calcium magnesium nickel selenide (CaMg2NiSe4) (space group Fmmm) | r²SCAN | total spin moment 0.00 μB/formula unit
nickel tin telluride (NiSnTe2) (space group R-3m) | LDA | total spin moment 0.00 μB/formula unit